Calculations on Cr on Nb's site in Nb2Pd3Se8 (Pbam) with r²SCAN with HSE06 band edges yield a (0/1−) CTL above the VBM of 0.85 eV and a (0/1−) CTL below the CBM of 0.15 eV.
Calculations on MgHfZnCd (Pmmm) with PET-OMat-S (machine-learned potential) yield an energy relative to the composition-weighted average of MgHfZn2 and MgHfCd2 in their P4/mmm forms of 24.45 meV/atom.
Calculations on Au2Zn3Al (Cmcm) with r2SCAN meta-GGA yield a PDOS(E_F) of gold 5d orbitals per eV per atom of Au of 0.053, a PDOS(E_F) of zinc 3d orbitals per eV per atom of Zn of 0.004 and a PDOS(E_F) of aluminum 3p orbitals per eV per atom of Al of 0.30.
Calculations on FeNi6Pt (P4/mmm) with r2SCAN meta-GGA yield a Fe spin moment magnitude (with SOC) of 3.17 μB, a Ni spin moment magnitude (with SOC) of 0.82 μB, a Pt spin moment magnitude (with SOC) of 0.28 μB and a spin contribution to the total magnetic moment with SOC of 7.90 μB per formula unit.
With r²SCAN+SOC, we obtain for NbTi2Sn2S10 (C2/m) a density of states within about 0.4 eV of the Fermi energy of 0.222 states/eV per atom.
With r²SCAN+rVV10, we obtain for TiIrTe4 (P2/m) a mean Bader effective charge Q_B of Ti of 1.47 e, a mean Bader effective charge Q_B of Ir of -0.35 e and a mean Bader effective charge Q_B of Te of -0.28 e.
Calculations on Y2Cu3ZnGe4 (P-4m2) with r2SCAN meta-GGA yield a resistivity–mean free path product along the worst axis of 46.5 ×10⁻¹⁶ Ω m².
Calculations on BaCuB2O5 (C2) with r²SCAN+DMFT at 600 K, paramagnetic yield a largest single-axis instantaneous local moment from dynamical mean-field theory of 0.95 μB, a largest screened local moment along one axis from paramagnetic DMFT of 0.88 μB and a paramagnetic bandgap E_g calculated with DMFT of 4.08 eV.
Calculations on pyrochlore Lu2V2O7 (Fd-3m) with Boltzmann equation in r²SCAN yield a mean relative phonon linewidth at 300 K (r2SCAN) of 25.0 %.
With r2SCAN meta-GGA, we obtain for InAlSb2 (R3m) (+2% biaxial strain in the (0001) plane, other dimensions held) a frequency of the lowest Γ-point optical mode (negative values denote imaginary frequencies) of 44.04 cm^-1.
Calculations on KSr9Ti6V4N20 (P1) with r2SCAN meta-GGA yield a total magnetic moment per atom of 0.03 μ_B/atom.
Calculations on wurtzite-stannite Ag2ZnSiS4 (-2% biaxial strain in the (001) plane) with r2SCAN meta-GGA yield a frequency of the lowest Γ-point optical mode (negative values denote imaginary frequencies) of 35.18 cm^-1, a relative permittivity ε_r (electronic contribution, averaged over directions) of 5.911 and a n_avg (long-wavelength limit, mean over directions) of 2.431.
With HSEsol, we obtain for CdSbO2F (P21/c) a V/N of 18.1 Å³ per atom.
Calculations on Ce12Re5C15 (P-62m) with r2SCAN meta-GGA yield a 2p-projected electron count per C site in the occupied bands of 3.1 and an E_F-referenced center of mass of the occupied C 2p partial DOS of -3.52 eV.
With r²SCAN+U, we obtain for CoMn2O4 (P1) a calculated band gap of 0.76 eV.
Calculations on Ge2SeTe (Pm) with r²SCAN+rVV10 yield a median optical excitation energy of 2.742 eV.